Computed values

Compound, Space group, System, Method, Remark, Result
Hf7O16Sr2, "R-3, No. 148", holes, r2SCAN with spin–orbit coupling, -, Seebeck coefficient at 300 K (doping 1e+18 per cm³) 665 μV/K; Seebeck coefficient at 300 K (doping 1e+19 per cm³) 467 μV/K; Seebeck coefficient at 300 K (doping 1e+20 per cm³) 270 μV/K; Seebeck coefficient at 300 K (doping 1e+21 per cm³) 85 μV/K
ZnFeIrO6, P-31c, -, r2SCAN+U, -, elastic constant (C11) 268 GPa; elastic constant (C12) 126 GPa; elastic constant (C13) 85.7 GPa; elastic constant (C33) 162 GPa; elastic constant (C44) 45.7 GPa; elastic constant (C15) -9.8 GPa
Cl6NaNiTl, "P-31c, No. 163", -, r2SCAN+U+rVV10, -, mean Bader charge (Na) 0.89 e; mean Bader charge (Tl) 1.41 e; mean Bader charge (Ni) 1.19 e; mean Bader charge (Cl) -0.58 e
Ni9ScZr2, "P4/mmm, No. 123", -, r²SCAN, -, permittivity at 633 nm (ε1) 6.0; permittivity at 633 nm (ε2) 48
Sb3ScTe6, "R-3m, No. 166", interstitial Sc (Sc_i), r2SCAN+rVV10 with HSE06 band edges, further charges may be stable, transition level above valence band (+1/0) 0.98 eV; transition level below conduction band (+1/0) 0.00 eV
AsBiIn2, "I-42d, No. 122", -, r2SCAN+rVV10, -, vibrational free energy (50 K) 20 meV/atom; vibrational free energy (100 K) 12 meV/atom; vibrational free energy (200 K) -17 meV/atom; vibrational free energy (298 K) -57 meV/atom; vibrational free energy (600 K) -226 meV/atom; vibrational free energy (1000 K) -510 meV/atom
Al5Co2Cu6Se12, "P-4m2, No. 115", -, GGA-PBEsol, -, formation energy -0.47 eV/atom
a-Hf0.57W0.38La0.05O2.35, -, -, r2SCAN with HSE06's shift, a learned potential made the glass, calculated Tauc gap 4.263 eV; refractive index at 633 nm 2.028
GaNb14V, "P4/mmm, No. 123", -, r²SCAN, -, magnetic moment 0.00 μB/atom
Y2Si2O7, P21/m, "interstitial O, in the growth that favours it most", r2SCAN with HSE06 band edges, -, formation energy with Fermi level in mid gap 0.38 eV
NiPd4Ag3, Fmmm, -, GGA-PBEsol, -, density 11.33 g/cm³; mean distance to the nearest neighbour 2.695 Å; lattice constant a 5.498 Å; lattice constant b 7.825 Å; lattice constant c 11.01 Å; mean distance from Pd to its 12 nearest neighbours 2.756 Å
BaGe2, Pnma, at 600 K, r²SCAN, -, frequency below which heat is carried in 100 nm grains (50%) 32 cm-1; frequency below which heat is carried in 100 nm grains (90%) 62 cm-1